famatinite-type In0.75Ga0.25As (No. 121) | GGA-PBEsol | lowest optical phonon frequency at Γ (imaginary shown as negative): 53.01 cm-1 | isotropically averaged linear thermal expansion coefficient (TEC) at 300 K: 4.979 ×10⁻⁶ K⁻¹ | Grüneisen constant γ at 300 K: 0.595 | heat capacity at 300 K under constant pressure: 47.46 J/(mol K) | standard entropy at 298.15 K: 75.84 J/(mol K)